Computed values

formula, symmetry, theory, remark, result
BaPtCu₂, "R3m, #160", r2SCAN, -, formation energy relative to the convex hull 80 meV per atom; energy of cohesion 4.24 eV per atom; DOS at E_F 0.46 per eV per atom; bare Sommerfeld coefficient 4.32 mJ/(mol K²); calculated density 8.55 g/cm3; SOC-corrected formation energy -0.350 eV per atom
Rb₂AuI₈, "C2/m, #12", r2SCAN+rVV10, -, formation energy relative to the convex hull 86 meV per atom; energy of cohesion 2.14 eV per atom; DOS at E_F 0.15 per eV per atom; bare Sommerfeld coefficient 3.7 mJ/(mol K²); calculated density 4.74 g/cm3; SOC-corrected formation energy -0.586 eV per atom
Np₆PuO₁₂, "P1̄, #2", r2SCAN+U, -, formation energy relative to the convex hull 14 meV per atom; DOS at E_F 0.47 per eV per atom; bare Sommerfeld coefficient 21.3 mJ/(mol K²); calculated density 10.48 g/cm3; DOS at the Fermi level (SOC included) 0.57 per eV per atom
ZrCrB, P4/nmm, r2SCAN, -, formation energy relative to the convex hull 136 meV per atom; energy of cohesion 5.52 eV per atom; DOS at E_F 0.58 per eV per atom; bare Sommerfeld coefficient 4.08 mJ/(mol K²); calculated density 6.64 g/cm3
Mn₂TiV₃(PO₄)₆, "R3, #146", r2SCAN, -, formation energy relative to the convex hull 3 meV per atom; energy of cohesion 5.69 eV per atom; DOS at E_F 0.20 per eV per atom; bare Sommerfeld coefficient 16.9 mJ/(mol K²); calculated density 3.33 g/cm3
NaBa₂Ag₂, "P4/mbm, #127", r2SCAN, -, formation energy relative to the convex hull 1 meV per atom; energy of cohesion 2.39 eV per atom; DOS at E_F 0.62 per eV per atom; bare Sommerfeld coefficient 7.35 mJ/(mol K²); calculated density 4.69 g/cm3
Pt₅Ge₂, "P4/mmm, #123", r2SCAN, -, formation energy relative to the convex hull 59 meV per atom; energy of cohesion 5.47 eV per atom; DOS at E_F 0.13 per eV per atom; bare Sommerfeld coefficient 2.10 mJ/(mol K²); calculated density 16.86 g/cm3; SOC-corrected formation energy -0.262 eV per atom
Sc₄RuIr₂Sn, "R3̄m, #166", r2SCAN, -, formation energy relative to the convex hull 72 meV per atom; energy of cohesion 5.84 eV per atom; DOS at E_F 0.30 per eV per atom; bare Sommerfeld coefficient 5.60 mJ/(mol K²); calculated density 9.16 g/cm3; SOC-corrected formation energy -0.840 eV per atom
LaMgRh₂Ga₂, "P3̄m1, #164", r2SCAN, -, formation energy relative to the convex hull 1 meV per atom; energy of cohesion 4.47 eV per atom; DOS at E_F 0.38 per eV per atom; bare Sommerfeld coefficient 5.40 mJ/(mol K²); calculated density 7.39 g/cm3
Ti₃FeNi₂, "Cmmm, #65", r2SCAN, -, formation energy relative to the convex hull 45 meV per atom; energy of cohesion 4.97 eV per atom; DOS at E_F 0.96 per eV per atom; bare Sommerfeld coefficient 13.62 mJ/(mol K²); calculated density 6.56 g/cm3
Tm₂Os₃Ga₁₀, "P4/mbm, #127", r2SCAN, 4f levels left out, formation energy relative to the convex hull 0.0 meV per atom; DOS at E_F 0.18 per eV per atom; bare Sommerfeld coefficient 6.5 mJ/(mol K²); calculated density 10.87 g/cm3; SOC-corrected formation energy -0.487 eV per atom
TiNb2Ir9, P4/mmm, r2SCAN, -, formation energy relative to the convex hull 0.0 meV per atom; energy of cohesion 7.53 eV per atom; DOS at E_F 0.42 per eV per atom; bare Sommerfeld coefficient 11.8 mJ/(mol K²); calculated density 18.56 g/cm3; SOC-corrected formation energy -0.713 eV per atom
HfNb₂In, "Imm2, #44", r2SCAN, -, formation energy relative to the convex hull 88 meV per atom; energy of cohesion 5.46 eV per atom; DOS at E_F 1.03 per eV per atom; bare Sommerfeld coefficient 9.76 mJ/(mol K²); calculated density 10.08 g/cm3; SOC-corrected formation energy -0.053 eV per atom
Mg₆Au₅Ge, "Cmmm, #65", r2SCAN, -, formation energy relative to the convex hull 43 meV per atom; energy of cohesion 3.11 eV per atom; DOS at E_F 0.29 per eV per atom; bare Sommerfeld coefficient 8.2 mJ/(mol K²); calculated density 9.41 g/cm3; SOC-corrected formation energy -0.515 eV per atom
AcMgHgH, P4/nmm, r2SCAN, -, formation energy relative to the convex hull 0.0 meV per atom; energy of cohesion 2.55 eV per atom; DOS at E_F 0.49 per eV per atom; bare Sommerfeld coefficient 4.60 mJ/(mol K²); calculated density 8.31 g/cm3; SOC-corrected formation energy -0.577 eV per atom
MoPd₂Au, "R3̄m, #166", r2SCAN, -, formation energy relative to the convex hull 58 meV per atom; energy of cohesion 4.34 eV per atom; DOS at E_F 1.00 per eV per atom; bare Sommerfeld coefficient 9.40 mJ/(mol K²); calculated density 13.41 g/cm3; SOC-corrected formation energy -0.029 eV per atom